{"compound": "Cmcm ScGe2(010) on I41md NbP(001)", "method": "r²SCAN+rVV10", "shortest interatomic distance across the interface [Å]": 2.63}